{"formula": "Ge1 Sb1 Se1", "sg": "Pnna", "xc": "r2SCAN+rVV10", "cell volume V (Z = 8) [Å³]": 712.1}
{"formula": "C2 Sc2 Ta1", "sg": "C2/c", "xc": "MACE-MPA-0 (machine-learned potential)", "cell volume V [Å³]": 289.2, "number of formula units Z": 4, "volume per atom [Å³]": 14.46}
{"formula": "Sc5 Si3", "sg": "P6_3/mcm", "xc": "r2SCAN meta-GGA", "cell volume V [Å³]": 314.9, "number of formula units Z": 2}
{"formula": "S1 Se1 Zn2", "sg": "Pmn2_1", "xc": "Stillinger-Weber (force field)", "cell volume V [Å³]": 171.3, "number of formula units Z": 2}